We ran r2SCAN+rVV10 on P42/nmc HfO2(100) on P2/c ScNbO4(110), fit 2 and found that its work of separation (WoS) is 3.28 J m⁻², its shortest interfacial contact distance is 1.98 Å and its interface dipole potential step ΔV is -0.709 eV. We ran r²SCAN on Sc₃AgO (space group Cmcm, #63) and found that its bulk resistivity times mean free path along the axis where the product is largest is 49.9 ×10⁻¹⁶ Ω m² and its degree of spin polarization of the current is -12 %. When MoPd₆Zn (space group P4/mmm, #123) is calculated with r²SCAN, the second-order elastic constant C11 is 274 GPa, the second-order elastic constant C12 is 157 GPa, the second-order elastic constant C13 is 153 GPa, the second-order elastic constant C33 is 258 GPa, the second-order elastic constant C44 is 103 GPa and the second-order elastic constant C66 is 109 GPa. When Cu6SnMoS8 (space group F-43m) (+3.6% shear strain between [110] and [001]) is calculated with HSE, the calculated minimum direct energy gap is 1.780 eV, the harmonic mean of the directional hole effective masses is 0.691 m₀, the E_strain is 2.432 meV/atom and the shear stress σs is 1.079 GPa.